Calculated properties

According to r2SCAN+rVV10, In2CdRu (#136) has a unit cell volume (Z = 4) of 349.4 Å³ and a volume per atom of 21.84 Å³.
At the WC level, MnFe2Si (P4/mmm) shows a unit cell volume (4 atoms) of 44.36 Å³.
At the DFT (PBEsol) level, dibarium nitride (#166) shows a unit cell volume (hexagonal axes, Z = 3) of 303.9 Å³.
According to optB88-vdW, K3Nb2AsSe11 (Cc) has a unit cell volume of 1901 Å³, a number of formula units Z of 4 and a volume per atom of 27.95 Å³.
According to r2SCAN+SOC, AuCu5 (#10) has a unit cell volume (Z = 1) of 74.89 Å³.
According to HSE06 hybrid DFT, K2SiAs2 (#72) has a unit cell volume of 597.9 Å³ and a number of formula units Z of 4.
At the DFT (PBE) level, ZrFeOF5 (#74) shows a unit cell volume of 588.8 Å³ and a number of atoms in the cell of 32.
At the PET-OMat-S (machine-learned potential) level, Rh2Nb (#227) shows a unit cell volume (24 atoms) of 377.2 Å³ and a volume per atom of 15.71 Å³.
According to PET-OMAD-S (machine-learned potential), InZnZr (#194) has a unit cell volume of 113.2 Å³ and a number of formula units Z of 2.
According to OFR2, Nb4TaHfB8 (#12) has a unit cell volume (28 atoms) of 293.9 Å³.
At the SevenNet-l3i5 (machine-learned potential) level, Zr2Co2PSb (R3m) shows a unit cell volume (hexagonal axes, 18 atoms) of 319.3 Å³ and a volume per atom of 17.74 Å³.
At the DFT (PBEsol) level, Ge2BiSbTe5 (#1) shows a unit cell volume of 277.0 Å³ and a number of formula units Z of 1.